{"compound": "trigonal Pd₂AuAgSn₄", "space_group": "P3̄m1", "system": "uniaxial ε_[0001] = +1.5%, ε_⊥ = 0", "method": "HSE12", "DOS within ~0.2 eV of E_F [states/eV per atom]": 0.277, "uniaxial stress (tension positive) [GPa]": 2.267}